Calculated properties

SnMgN2 (P3m1)
functional: PET-OMAD-S (machine-learned potential)
unit cell volume (4 atoms): 56.17 Å³

ThPbLi2Cl8 (P-1)
functional: r2SCAN+rVV10
unit cell volume (Z = 1): 332.9 Å³

Ni2ScEr2 (I4/mmm)
functional: DFT-r2SCAN
unit-cell volume: 198.2 Å³
number of formula units Z: 2

rhombohedral GeTe
functional: DFT-PBE
unit-cell volume (hexagonal axes): 169.1 Å³
number of formula units Z: 3
volume per atom: 28.18 Å³